First-principles data

intermetallic Y$_2$Ga$_3$Al$_3$ (Pmmm, no. 47) was studied in MACE-MPA-0 (machine-learned potential), where its cell volume V equals 155.2 Å³, its number of atoms in the cell equals 8 and its volume per atom equals 19.40 Å³. cubic perovskite calcium titanium trioxide was studied in GGA-PBEsol, where its cell volume V (Z = 1) equals 56.67 Å³. Within SevenNet-l3i5 (machine-learned potential), the calcium lead zirconium oxide CaPbZr$_2$O$_6$ (Pmm2, no. 25) is found to have a cell volume V of 150.1 Å³ and a number of formula units Z of 1. Within r²SCAN, zirconium monotelluride (ZrTe) (I4$_1$md, no. 109) is found to have a cell volume V (Z = 4) of 194.6 Å³. Sc3ZrAlSi2Te (Cmcm) was studied in r2SCAN+rVV10, where its cell volume V equals 649.9 Å³ and its number of formula units Z equals 4. Within r²SCAN, the ytterbium lead oxide Yb$_3$PbO (Pm-3m, no. 221) is found to have a cell volume V of 109.8 Å³, a number of atoms in the cell of 5 and a volume per atom of 21.97 Å³. Within r2SCAN+rVV10, Bi4 S3 Sb2 (P-3m1, no. 164) is found to have a cell volume V of 256.3 Å³, a number of formula units Z of 1 and a volume per atom of 28.48 Å³. Within LDA, the lutetium actinium oxide LuAcO$_3$ (Imma, no. 74) is found to have a cell volume V (Z = 4) of 292.6 Å³ and a volume per atom of 14.63 Å³. Ge10 Si7 (R-3m, no. 166) was studied in HSE06, where its cell volume V (hexagonal axes, 102 atoms) equals 2539 Å³ and its volume per atom equals 24.89 Å³. GST-124 (GeSb$_2$Te$_4$) (R-3m, no. 166) was studied in SevenNet-l3i5 (machine-learned potential), where its cell volume V (hexagonal axes) equals 643.2 Å³ and its number of atoms in the cell equals 21. Cs2MgGe4 (Imm2) was studied in r²SCAN, where its cell volume V (14 atoms) equals 576.1 Å³. Ca1 O13 Si3 Tb4 (P6$_3$, no. 173) was studied in r²SCAN, where its cell volume V (Z = 2) equals 517.0 Å³. intermetallic LaZrTiIr$_2$ (I-4m2, no. 119) was studied in r²SCAN, where its cell volume V (10 atoms) equals 214.7 Å³. Within SevenNet-l3i5 (machine-learned potential), YAlTa2O8 (I-4) is found to have a cell volume V (Z = 2) of 267.2 Å³. Within r²SCAN, the yttrium tin arsenide Y$_3$SnAs$_2$ (P-3m1, no. 164) is found to have a cell volume V (6 atoms) of 157.8 Å³. Cr2TaWN4 (P3m1) was studied in GGA-PBEsol, where its cell volume V equals 87.78 Å³ and its number of formula units Z equals 1.